Simulation summary

We ran LDA on bismoclite (BiOCl) (remark: the highest of several in any direction) and found that its LO(Γ) frequency is 533 cm⁻¹. When spinel ZnCr2S4 [Fd-3m] is calculated with PBE+D3 (remark: D3 may have made this false; the highest of several), the LO(Γ) frequency is 379 cm⁻¹.